Co8FeS8 (Fm-3m) was studied in r2SCAN, where its plasma frequency equals 2.24 eV, its rms Fermi velocity equals 2.77 ×10⁵ m/s, its resistivity times mean free path equals 28.0 ×10⁻¹⁶ Ω m² and its spin polarisation of current equals -14 %. PuPd5Al2 (I4/mmm) was studied in r2SCAN, where its plasma frequency equals 3.53 eV, its rms Fermi velocity equals 5.42 ×10⁵ m/s, its resistivity times mean free path equals 22.7 ×10⁻¹⁶ Ω m², its lowest plasma frequency equals 2.64 eV, its highest plasma frequency equals 3.89 eV and its resistivity times mean free path along best axis equals 18.3 ×10⁻¹⁶ Ω m². Rh3ScSi2 (Imma, No. 74) was studied in r2SCAN, where its plasma frequency equals 2.64 eV, its rms Fermi velocity equals 4.65 ×10⁵ m/s, its resistivity times mean free path equals 36.4 ×10⁻¹⁶ Ω m², its lowest plasma frequency equals 1.77 eV, its highest plasma frequency equals 3.82 eV and its resistivity times mean free path along best axis equals 20.4 ×10⁻¹⁶ Ω m². NbAu8Al2 (C2/m) was studied in r2SCAN, where its plasma frequency equals 4.40 eV, its rms Fermi velocity equals 5.62 ×10⁵ m/s, its resistivity times mean free path equals 15.3 ×10⁻¹⁶ Ω m², its lowest plasma frequency equals 3.58 eV, its highest plasma frequency equals 5.19 eV and its resistivity times mean free path along best axis equals 10.9 ×10⁻¹⁶ Ω m². Within r2SCAN, Sn3Rh4Mg (I4/mmm, No. 139) is found to have a plasma frequency of 4.89 eV, a rms Fermi velocity of 5.89 ×10⁵ m/s, a resistivity times mean free path of 13.7 ×10⁻¹⁶ Ω m², a lowest plasma frequency of 4.21 eV, a highest plasma frequency of 6.03 eV and a resistivity times mean free path along best axis of 10.6 ×10⁻¹⁶ Ω m². Within r2SCAN, RuMn3Ti2 (P63/mmc, No. 194) is found to have a plasma frequency of 1.74 eV, a rms Fermi velocity of 1.79 ×10⁵ m/s, a resistivity times mean free path of 31.6 ×10⁻¹⁶ Ω m², a lowest plasma frequency of 1.59 eV, a highest plasma frequency of 2.01 eV and a resistivity times mean free path along best axis of 25.0 ×10⁻¹⁶ Ω m². NiCa (R-3m, No. 166) was studied in r²SCAN+rVV10, where its plasma frequency equals 3.61 eV, its rms Fermi velocity equals 4.11 ×10⁵ m/s, its resistivity times mean free path equals 19.6 ×10⁻¹⁶ Ω m², its lowest plasma frequency equals 3.52 eV, its highest plasma frequency equals 3.65 eV and its resistivity times mean free path along best axis equals 17.1 ×10⁻¹⁶ Ω m². Within r2SCAN, Ir2MgBa3O9 (P-3m1, No. 164) is found to have a plasma frequency of 1.79 eV, a rms Fermi velocity of 3.07 ×10⁵ m/s, a resistivity times mean free path of 47.4 ×10⁻¹⁶ Ω m², a lowest plasma frequency of 0.12 eV, a highest plasma frequency of 2.19 eV and a resistivity times mean free path along best axis of 31.7 ×10⁻¹⁶ Ω m². Within r2SCAN, TiLaSi (P4/nmm, No. 129) is found to have a plasma frequency of 1.88 eV, a rms Fermi velocity of 2.55 ×10⁵ m/s, a resistivity times mean free path of 38.3 ×10⁻¹⁶ Ω m², a lowest plasma frequency of 1.74 eV, a highest plasma frequency of 2.13 eV and a resistivity times mean free path along best axis of 29.4 ×10⁻¹⁶ Ω m². ZnCu6Pt5 (Immm, No. 71) was studied in r2SCAN, where its plasma frequency equals 5.18 eV, its rms Fermi velocity equals 6.05 ×10⁵ m/s, its resistivity times mean free path equals 12.0 ×10⁻¹⁶ Ω m², its lowest plasma frequency equals 4.65 eV, its highest plasma frequency equals 5.98 eV and its resistivity times mean free path along best axis equals 9.25 ×10⁻¹⁶ Ω m². RhLaC2 (P41, No. 76) was studied in r2SCAN, where its plasma frequency equals 0.41 eV, its rms Fermi velocity equals 1.41 ×10⁵ m/s, its resistivity times mean free path equals 455 ×10⁻¹⁶ Ω m², its lowest plasma frequency equals 0.27 eV, its highest plasma frequency equals 0.46 eV and its resistivity times mean free path along best axis equals 372 ×10⁻¹⁶ Ω m². Fe3Ta (Fm-3m, No. 225) was studied in r2SCAN, where its plasma frequency equals 5.34 eV, its rms Fermi velocity equals 4.95 ×10⁵ m/s, its resistivity times mean free path equals 8.95 ×10⁻¹⁶ Ω m² and its spin polarisation of current equals 34 %.